Computed values

TiTaCu2 in Pmmm / PET-OMAD-S (machine-learned potential) / lowest Γ-point phonon frequency excluding acoustic modes (imaginary reported as negative) 98.34 cm⁻¹ / αV/3 (300 K) 13.24 10⁻⁶/K / overall Grueneisen parameter (T = 300 K) 2.109 / isobaric heat capacity at 300 K 97.32 J/(mol K) / standard entropy at 298.15 K 137.92 J/(mol K)
Na₃NpGe₂Te₆ in No. 12 / r2SCAN+rVV10 / hull distance 89 meV per atom / cohesive energy per atom 3.32 eV atom⁻¹ / N(EF) 0.37 per eV per atom / bare Sommerfeld coefficient 10.4 mJ/(mol K²) / density ρ 5.68 g/cm3 / formation enthalpy with spin-orbit coupling -0.699 eV atom⁻¹
a-La₂O₃-Ta₂O₅-ZrO₂-TeO₂ (molar ratio 53.6:28.2:9.1:9.1) / r2SCAN+rVV10 (remark: a learned potential made the glass) / S_vib(300 K) 2.85 k_B per atom / zero-point energy 59.3 meV per atom
Co₂Pd₃Ni₄ in No. 12 / PBEsol+DMFT / Sommerfeld coefficient γ 265.32 mJ/(mol K²)
CsTmZnTe3 in Cmcm / r2SCAN+rVV10 / constant-volume heat capacity at 50 K 84.6 J/(mol K) / constant-volume heat capacity at 100 K 125.4 J/(mol K) / constant-volume heat capacity at 200 K 142.8 J/(mol K) / constant-volume heat capacity at 298 K 146.4 J/(mol K) / constant-volume heat capacity at 600 K 148.8 J/(mol K) / constant-volume heat capacity at 1000 K 149.4 J/(mol K)
CaAgIn3 in P21/m / r²SCAN / hull distance 52 meV per atom / cohesive energy per atom 2.76 eV atom⁻¹ / N(EF) 0.32 per eV per atom / bare Sommerfeld coefficient 3.85 mJ/(mol K²) / density ρ 6.57 g/cm3
ordered Hf₀.₅Ti₀.₅B₂ in No. 191 / r²SCAN / hull distance 12 meV per atom / cohesive energy per atom 7.05 eV atom⁻¹ / N(EF) 0.11 per eV per atom / bare Sommerfeld coefficient 0.78 mJ/(mol K²) / density ρ 8.11 g/cm3 / formation enthalpy with spin-orbit coupling -1.080 eV atom⁻¹
Zn₅Ga₁₂Al₂ in No. 12 / r²SCAN / hull distance 108 meV per atom / cohesive energy per atom 2.45 eV atom⁻¹ / N(EF) 0.30 per eV per atom / bare Sommerfeld coefficient 13.3 mJ/(mol K²) / density ρ 5.80 g/cm3